DFT results

Ta2NbPO2 (Pm) was studied in DFT (PBEsol), where its unit cell volume equals 79.62 Å³ and its number of atoms in the cell equals 6.
BaCaPb (No. 129) was studied in OFR2, where its volume of the unit cell (6 atoms) equals 230.0 Å³.
Within DFT (r2SCAN), WNiSi$_{2}$ (No. 8) is found to have a volume of the unit cell (Z = 2) of 102.3 Å³.
Within BEEF-vdW, Ga$_{3}$AlP$_{4}$ (No. 115) is found to have a unit cell volume (8 atoms) of 167.6 Å³ and a volume per atom of 20.96 Å³.